* Mn$_2$PI (space group R$\bar{3}$m, no. 166): PET-OMat-S (machine-learned potential) (remark: not the ground state) volume of the unit cell (hexagonal axes) 225.6 Å³, number of formula units Z 3
* KYGa2I6 (space group R3): r2SCAN+rVV10 volume of the unit cell (hexagonal axes) 1242 Å³, number of atoms in the cell 30, volume per atom 41.41 Å³
* TiWFe$_3$Be (space group P6$_3$mc, no. 186): r²SCAN volume of the unit cell 144.4 Å³, number of atoms in the cell 12
* theta-CuGa$_2$ (space group P4/mmm, no. 123): r²SCAN volume of the unit cell (Z = 1) 45.54 Å³
* K$_4$SiGeAs$_4$ (space group I222, no. 23): HSE06 volume of the unit cell (20 atoms) 611.0 Å³
* MgCd$_2$ZnTe$_4$ (space group I$\bar{4}$, no. 82): LDA volume of the unit cell 501.4 Å³, number of atoms in the cell 16
* La$_2$InGa$_2$ (space group Pbam, no. 55): r²SCAN volume of the unit cell 533.4 Å³, number of atoms in the cell 20
* Mg2YPd2 (space group I4/mmm): PET-OMat-S (machine-learned potential) volume of the unit cell 204.6 Å³, number of atoms in the cell 10